First-principles data

MACE-MPA-0 (machine-learned potential) predicts that cubic ScN has a volume of the unit cell (8 atoms) of 92.12 Å³.
PBEsol predicts that orthorhombic Au2 Cu1 Nb3 Zn6 (space group Cmmm) has a cell volume V of 359.2 Å³ and a number of atoms in the cell of 24.
r²SCAN predicts that cubic As1 Ge1 Ni1 (space group F-43m) has a unit-cell volume (Z = 4) of 191.6 Å³.
r2SCAN+rVV10 gives monoclinic Cd3 S2 Se1 (space group Cc) a cell volume (Z = 4) of 629.1 Å³.
Stillinger-Weber (force field) gives CdHg2Zn5S8 (space group Pm) a volume of the unit cell of 346.9 Å³ and a number of atoms in the cell of 16.
PBEsol gives YWF6 (space group Fm-3m) a volume of the unit cell of 590.3 Å³, a number of atoms in the cell of 32 and a volume per atom of 18.45 Å³.
PBE gives orthorhombic Cr1 N5 Ti1 V3 (space group Amm2) a unit cell volume of 174.0 Å³ and a number of formula units Z of 2.
PBEsol gives tetragonal Be1 Cd1 Mg1 S4 Sn1 (space group I-4) a unit-cell volume of 356.2 Å³ and a number of atoms in the cell of 16.
PBEsol predicts that monoclinic Al1 In1 O3 (space group C2/m) has a unit cell volume (Z = 4) of 218.1 Å³ and a volume per atom of 10.91 Å³.
r²SCAN predicts that hexagonal Ta1 V1 (space group P6_3/mmc) has a unit cell volume of 189.1 Å³ and a number of formula units Z of 6.
r2SCAN+rVV10 predicts that orthorhombic Na1 P1 Sn1 (space group Pnma) has a unit cell volume of 297.6 Å³ and a number of atoms in the cell of 12.
PET-OMAD-S (machine-learned potential) gives rhombohedral Nb1 S1 Te1 (space group R3m) a unit cell volume (hexagonal axes, 9 atoms) of 195.1 Å³.
r²SCAN predicts that tetragonal Hf1 Mn1 Sb2 Ti4 (space group I4/mcm) has a unit cell volume (32 atoms) of 590.1 Å³.
PBE gives monoclinic Ba1 O6 Pb1 Zr2 (space group Pm) a unit cell volume (Z = 1) of 151.1 Å³ and a volume per atom of 15.11 Å³.
r2SCAN+rVV10 gives KZnAuS2 (space group Cmme) a unit cell volume of 470.6 Å³, a number of formula units Z of 4 and a volume per atom of 23.53 Å³.
revM06 gives Sr2MnSnO6 (space group I4/m) a volume of the conventional unit cell (Z = 2) of 242.1 Å³ and a volume per atom of 12.11 Å³.